DFT results

MgAgAs-type ErPdSb, negative charge carriers (e⁻) / r2SCAN+SOC (remark: The undoped crystal's own electrons and holes change the coefficient by 10 μV/K or more up to 10¹⁸ per cm³ at 300 K, up to 10²⁰ at 600 K and up to 10²⁰ at 900 K, and the second set's often at heavier doping and lower temperature too. Those values, of which some even have their sign reversed, hang on the gap, and on giving electrons and holes the same relaxation time. In the DFT code and without spin-orbit coupling, HSE06 gives these bands a gap of 0.43 eV) / Seebeck coefficient at room temperature and a carrier concentration of 1e+18 cm⁻³: -330 uV/K / Seebeck coefficient at room temperature and a carrier concentration of 1e+19 cm⁻³: -391 uV/K / Seebeck coefficient at room temperature and a carrier concentration of 1e+20 cm⁻³: -201 uV/K / Seebeck coefficient at room temperature and a carrier concentration of 1e+21 cm⁻³: -52 uV/K
RaPH in R3m / r2SCAN+SOC / r²SCAN bandgap including SOC: 1.21 eV
CuGe2La2Pd in No. 187, (11-20) facet, 4.3 Å film / LDA / DOS near E_F (about ±0.2 eV): 1.128 states/eV per atom
CoMoO6Po in No. 18 / r2SCAN+U+rVV10 / Bader partial charge averaged over Co sites: 1.45 e / Bader partial charge averaged over Mo sites: 2.78 e / Bader partial charge averaged over Po sites: 2.45 e / Bader partial charge averaged over O sites: -1.11 e
C2Hf3Pb in No. 194 / r²SCAN / volume per atom: 16.1 A^3/atom
B2FeTi2 in No. 65 / r²SCAN / zz component of the B electric-field-gradient tensor in its principal axis system: 0.08 ×10²¹ V/m² / η_Q(B): 0.57 / modulus of the boron nuclear quadrupole coupling e²Qq/h: 0.083 MHz / B NQR frequency ν_NQR (highest line): 0.044 MHz
V2Se3 in C2/c / r²SCAN / net spin moment: 0.80 μ_B/atom
B20 iron germanide in No. 198 / MS2 / heat of formation: -0.14 eV atom⁻¹
MgZn4S3Te2 in Imm2 / PBEsol / volume per atom: 23.2 A^3/atom
CaLa2O6Pt in No. 14, (010) facet, O termination above O and La, from the bulk band edges / HSE06 / surface electron affinity (EA): 1.72 eV
Be2SnSiAs4 in I-4, Eu on Sn's site / r2SCAN with HSE06 band edges / number of unpaired electrons (q = +1): 6 / number of unpaired electrons (q = -1): 6 / number of unpaired electrons (q = -2): 7
scandium iodide (ScI3) in No. 148, +3% biaxial strain in the (0001) plane, other dimensions held / LDA / lowest optical phonon frequency at Γ (imaginary shown as negative): 41.71 cm⁻¹
Pd5Pt2Zn in No. 55 / r²SCAN / ε″ (interband, 0.5 eV): 141 / ε″ (interband, 0.75 eV): 75 / ε″ (interband, 1 eV): 50 / ε″ (interband, 1.25 eV): 37 / ε″ (interband, 1.5 eV): 30 / ε″ (interband, 2 eV): 19
τ-B6Ni21Sb2 / r²SCAN / highest magnetic moment on any atom: 0.55 μ_B / magnetization: 0.06 T / spin polarization ratio at the Fermi energy (absolute value): 24 % / energy of the lowest non-ferromagnetic order relative to the ferromagnetic state: 17 meV per magnetic atom
OZr4 in No. 64 / r²SCAN / real part of the relative permittivity at 633 nm: 2.0 / ε_2 at 633 nm: 26
MgPd5 in No. 12 / r²SCAN / zz component of the Mg electric-field-gradient tensor in its principal axis system: -0.14 ×10²¹ V/m² / η_Q(Mg): 0.00 / modulus of the magnesium nuclear quadrupole coupling e²Qq/h: 0.656 MHz / Mg NQR frequency ν_NQR (highest line): 0.197 MHz
FeLi3O5Si in No. 33 / r2SCAN+U / Bader partial charge averaged over Li sites: 0.90 e / Bader partial charge averaged over Fe sites: 1.82 e / Bader partial charge averaged over Si sites: 3.30 e / Bader partial charge averaged over O sites: -1.56 e
AsBeSb in No. 92 / r2SCAN with the gap of HSE06, with independent particles / largest principal refractive index at 1550 nm: 3.30
F6In2Sn in No. 12 / HSE06 / calculated energy band gap: 2.66 eV
NbSe2(0001) on HfPdSn(110) / r2SCAN+rVV10 (remark: this method failed a lab check: work of separation) / work of separation W_sep: 1.78 J m-2
ScTiPd4Al2 in P4/mmm / MACE-MPA-0 (machine-learned potential) / lowest optical phonon frequency at Γ (imaginary shown as negative): 51.96 cm⁻¹
In4MgPd in No. 140 / r²SCAN / reflectance dip wavelength: 700 nm / minimum reflectance of the dip: 69 %
ordered LiIn0.5Al0.5Se2 in No. 82 / rSCAN / hole eff. mass (directional harmonic avg.): 0.656 m₀
AlCu3Nb in No. 63 / MACE-MPA-0 (machine-learned potential) (remark: without LO-TO splitting) / highest-frequency Γ mode without LO–TO splitting: 291 cm⁻¹
Sc2PBi in P63/mmc, at 2 GPa / MACE-MPA-0 (machine-learned potential) / volume per atom: 21.9 A^3/atom
Bi2F12Zn in No. 2 / r2SCAN and r2SCAN+rVV10 / static dielectric constant: 6.5
Fe2Mn3NiPt2 in No. 25, -1.5% biaxial strain in the (001) plane / PBEsol+DMFT / largest long-lived d-shell local moment in the paramagnetic state: 3.218 μ_B / max. instantaneous d moment: 3.464 μ_B
Mg2ZnSnF8 in Cmmm / r²SCAN / ν of the strongest IR band: 162 cm⁻¹ / infrared intensity I_IR of the strongest IR-active phonon: 827 km/mol / infrared intensity sum: 3869 km/mol / highest polar longitudinal optical phonon frequency: 574 cm⁻¹
Au2BaP4 in No. 70 / r²SCAN / averaged Ba self-IFC: 37 N/m / averaged Au self-IFC: 128 N/m / averaged P self-IFC: 189 N/m
FeNiTi2 in No. 123 / r²SCAN / magnetization: 0.077 T / Fermi-level spin polarization: -9 %
BiCoO6Se in No. 163 / r2SCAN+U / stiffness coefficient c11: 322 GPa / stiffness coefficient c12: 134 GPa / stiffness coefficient c13: 108 GPa / stiffness coefficient c33: 227 GPa / stiffness coefficient c44: 83.5 GPa / stiffness coefficient c15: 29.2 GPa
Y5SiS4 in I4/m / r²SCAN / yttrium 4d occupation number per atom: 2.1 / silicon 3p occupation number per atom: 3.2 / occupied Si 3p band centre relative to E_F: -2.26 eV / sulfur 3p occupation number per atom: 4.7 / occupied S 3p band centre relative to E_F: -5.31 eV